Computed values

Calculations on MoN2 (molybdenum dinitride) [P-6m2] with r2SCAN, harmonic yield an upper edge divided by lower edge of the lowest-frequency gap in the r2SCAN phonon spectrum (set to 1 without a gap) of 1.28, a zero-point energy (r2SCAN) of 100.9 meV per atom and a vibrational contribution to the entropy at 298 K using the r²SCAN functional of 30.9 J/(mol K).

Calculations on La4Al3O10 (lanthanum aluminum oxide) [I4/mmm] with r2SCAN yield an energy above the convex hull of 45 meV per atom, a cohesion energy of 6.75 eV per atom, a density of states at the Fermi level of 0.14 per eV per atom, a bare electronic specific heat coefficient γ of 5.8 mJ/(mol K²) and a mass per unit volume of 6.68 g/cm^3.

With r2SCAN, we obtain for Pt2Ag2Au3 [C2/m] an energy above the convex hull of 13 meV per atom, a cohesion energy of 3.95 eV per atom, a density of states at the Fermi level of 0.37 per eV per atom, a bare electronic specific heat coefficient γ of 6.09 mJ/(mol K²), a mass per unit volume of 16.97 g/cm^3 and a DFT+SOC formation energy of -0.040 eV per atom.

With r2SCAN, we obtain for Sc4SbAs3 [Cmmm] an energy above the convex hull of 29 meV per atom, a cohesion energy of 4.85 eV per atom, a density of states at the Fermi level of 0.12 per eV per atom, a bare electronic specific heat coefficient γ of 2.24 mJ/(mol K²), a mass per unit volume of 5.03 g/cm^3 and a DFT+SOC formation energy of -1.448 eV per atom.

Calculations on intermetallic Na9Sn4 [P63/mmc] with r2SCAN yield an energy above the convex hull of 0.0 meV per atom, a cohesion energy of 1.99 eV per atom, a density of states at the Fermi level of 0.30 per eV per atom, a bare electronic specific heat coefficient γ of 9.1 mJ/(mol K²), a mass per unit volume of 3.12 g/cm^3 and a DFT+SOC formation energy of -0.248 eV per atom.

Calculations on intermetallic MgPtCuAu [Pmmm] with r2SCAN yield an energy above the convex hull of 2 meV per atom, a cohesion energy of 4.17 eV per atom, a density of states at the Fermi level of 0.19 per eV per atom, a bare electronic specific heat coefficient γ of 1.76 mJ/(mol K²), a mass per unit volume of 13.37 g/cm^3 and a DFT+SOC formation energy of -0.488 eV per atom.

With r2SCAN, we obtain for Ti6CoNi5 [C2/m] an energy above the convex hull of 43 meV per atom, a cohesion energy of 5.03 eV per atom, a density of states at the Fermi level of 0.75 per eV per atom, a bare electronic specific heat coefficient γ of 21.2 mJ/(mol K²) and a mass per unit volume of 6.62 g/cm^3.

With r2SCAN, we obtain for intermetallic La2Rh3Au4 [Fmmm] an energy above the convex hull of 0.0 meV per atom, a cohesion energy of 4.84 eV per atom, a density of states at the Fermi level of 0.58 per eV per atom, a bare electronic specific heat coefficient γ of 12.24 mJ/(mol K²), a mass per unit volume of 12.95 g/cm^3 and a DFT+SOC formation energy of -0.642 eV per atom.